Computed values

r²SCAN run on ZrNF (P21/c) finished: volume of the unit cell = 152.0 Å³, number of atoms in the cell = 12, volume per atom = 12.67 Å³
r²SCAN run on WRe3Be8 (P3m1) finished: conventional cell volume (12 atoms) = 118.6 Å³
r2SCANh run on Li2PtH4 (lithium platinum hydride) (I4/mmm) finished: unit cell volume (Z = 2) = 131.7 Å³
PBEsol run on Ag1 Br6 Cs1 In1 K1 (F-43m) finished: cell volume V = 1285 Å³, number of atoms in the cell = 40
PBE+D3(BJ) run on Ga1 Sb1 Se2 Te1 (R3m) finished: unit-cell volume (hexagonal axes) = 384.3 Å³, number of formula units Z = 3
r²SCAN run on Cs2PbSn intermetallic (C2/c) finished: unit cell volume = 1610 Å³, number of formula units Z = 8, volume per atom = 50.31 Å³
r²SCAN run on LaY2Ga4 intermetallic (Immm) finished: volume of the conventional unit cell (14 atoms) = 335.3 Å³
HSE06 run on Cu2PbGe3As6 (P1) finished: unit cell volume (12 atoms) = 279.8 Å³
MACE-MPA-0 (machine-learned potential) run on GaVC2 (gallium vanadium carbide) (P6_3mc) finished: volume of the unit cell (Z = 2) = 96.61 Å³
r2SCAN+D3(BJ) run on ordered AlTe0.5Se0.5 (R3m) finished: unit cell volume (hexagonal axes) = 336.7 Å³, number of atoms in the cell = 12
MACE-MPA-0 (machine-learned potential) run on cadmium metatantalate (P4_2/mnm) finished: unit-cell volume (18 atoms) = 231.2 Å³
r²SCAN run on Ba5Nb4O15 (P-3m1) finished: unit cell volume = 345.8 Å³, number of formula units Z = 1